First-principles data

Within DFT-r2SCAN, Zn24Ga24AsO24N23 (Cm) is found to have a total magnetic moment of 0.00 μB per formula unit. orthorhombic Cs2WSe4 (Pnma) was studied in r²SCAN+rVV10, where its total magnetic moment equals 0.00 μB per formula unit. Within DFT-r2SCAN, tetragonal PdPtCd2 (P4/mmm) is found to have a total magnetic moment of 0.00 μB per formula unit. Within DFT-r2SCAN, Tl2CdSiTe4 (I-42m) is found to have a total magnetic moment of 0.00 μB per formula unit. Within DFT-r2SCAN, orthorhombic RbThF5 (Pbcm) is found to have a total magnetic moment of 0.00 μB per formula unit. Within DFT-r2SCAN, monoclinic Cu3CoF6 (P21/c) is found to have a total magnetic moment of 0.00 μB per formula unit. Ru2AlSi (P4/mmm) was studied in DFT-r2SCAN, where its total magnetic moment equals 0.00 μB per formula unit. orthorhombic KV3O7 (Pmmn) was studied in r²SCAN+U, where its total magnetic moment equals 0.00 μB per formula unit. Within DFT-r2SCAN, orthorhombic Hf3InN (Cmcm) is found to have a total magnetic moment of 0.00 μB per formula unit. orthorhombic La4Ti2O4Se5 (Cmc21) was studied in DFT-r2SCAN, where its total magnetic moment equals 0.00 μB per formula unit. cubic CrCu3 (Fm-3m) was studied in MS-PBEl (remark: not the ground state), where its total magnetic moment equals 3.82 μB per formula unit. Within DFT-HSE06, tetragonal LaCr2SiGeC (P4mm) (remark: another spin order may be lower) is found to have a total magnetic moment of 3.69 μB per formula unit. Within DFT-r2SCAN, trigonal Ni2Zn2Ge (P-3m1) is found to have a total magnetic moment of 0.00 μB per formula unit. cation-ordered rock-salt Li3NbO4 was studied in PBE0, where its total magnetic moment equals 0.00 μB per formula unit. Within DFT-r2SCAN, orthorhombic ZnBe4O5 (Cmc21) is found to have a total magnetic moment of 0.00 μB per formula unit. Within r²SCAN+rVV10, trigonal LaZnSiSb (P-3m1) is found to have a total magnetic moment of 0.00 μB per formula unit. tetragonal NiTa2O6 (P42/mnm) was studied in r²SCAN+U (remark: in its own antiferromagnetic order), where its total magnetic moment equals 0.00 μB per formula unit. Within r²SCAN+rVV10, hexagonal KSc12Mg12B42 (P-62m) is found to have a total magnetic moment of 0.00 μB per formula unit. Within DFT-r2SCAN, monoclinic Rb2Zn2O3 (C2/m) is found to have a total magnetic moment of 0.00 μB per formula unit. Within DFT-r2SCAN, tetragonal Sr3ScInSb4 (P-4m2) (remark: the magnetic order is undecided) is found to have a total magnetic moment of 0.00 μB per formula unit. cubic ScZrPd2 (Fm-3m) was studied in DFT-r2SCAN, where its total magnetic moment equals 0.00 μB per formula unit. Within DFT-PBE, RuSbS (P21/c) is found to have a total magnetic moment of 0.00 μB per formula unit. Within DFT (LDA), Fe2AlB2 (Cmmm) is found to have a total magnetic moment of 1.90 μB per formula unit. Within DFT-r2SCAN, B2 TbAl (remark: 4f moments left out) is found to have a total magnetic moment of 0.00 μB per formula unit.